Computed values

VMo2S4 (space group C2/m), [001] axis strained by +2.4%, remaining dimensions unchanged by r²SCAN → density of states within about 0.2 eV of the Fermi level 0.325 states/eV per atom, spin polarisation near the Fermi level 32.92 %, largest spin moment on one atom 1.965 μB